Within r2SCAN+U, O4 Ti1 W1 (P2/m, monoclinic) is found to have a largest spin magnetic moment in an atom-centered sphere of 0.86 μB.

Within r2SCAN+rVV10, TiAl3(001) [I4/mmm] on top of PbI2(0001) [P63mc] [4H polytype] is found to have a shortest nearest-neighbour distance across the interface of 2.86 Å.

Sb2 Se2 Te1 (R-3m, rhombohedral) (uniaxial [0001] strain of -1%) was studied in DFT (LDA), where its E_strained − E_unstrained equals 0.404 meV/atom and its uniaxial stress (tension positive) equals -0.453 GPa.

Within DFT-PBEsol, Cl6 Cu1 Na2 Sn1 (R3, rhombohedral) (2 GPa) is found to have a density of states within about 0.2 eV of the Fermi energy of 0.187 states/eV per atom.

Ta5Nb3Mn4In4 (I4mm) was studied in DFT-r2SCAN, where its mass per unit volume equals 11.39 g/cm^3, its nearest-neighbor distance averaged over all atoms equals 2.691 Å, its cell length a equals 5.902 Å, its lattice parameter c equals 15.59 Å, its average nearest-neighbor distance around Nb (CN = 4) equals 2.619 Å and its average nearest-neighbor distance around Ta (CN = 4) equals 2.602 Å.

Within r2SCAN with HSE06 band edges, a tin-on-bismuth substitution in tetragonal scheelite bismuth vanadate (I41/a, tetragonal) is found to have a ZPL energy for hole capture by the -1 charge state of 1.87 eV, a relaxation energy for hole capture in charge state -1 of 0.75 eV, a mean energy of the phonons coupled to hole capture by a centre of charge -1 of 54 meV, a HR factor S, lower limit (h⁺ capture, charge state -1) of 14.1, a ΔEb (classical, nonradiative hole capture, q = -1) of 0.41 eV and a PL peak position for radiative hole capture by the -1 charge state of 1.12 eV.

Au2 Cs2 Se3 (C2/c, monoclinic) was studied in r2SCAN and r2SCAN+rVV10, where its ε∞ equals 5.34, its vibrational part of the static dielectric constant equals 2.45, its optical refractive index equals 2.31, its Δn equals 0.364, its R (below Eg) equals 0.157 and its αe equals 32.6 Å³ per formula unit.

Within r2SCAN+U+rVV10, Br6 Cl2 Mn1 Sn3 (C2/m, monoclinic) is found to have a hole effective mass mh* at 12° to the [10−1] axis of 0.60 m0, a b-axis hole mass mh,b of 1.0 m0 and a hole effective mass mh* at 31° to the [101] axis of 1.6 m0.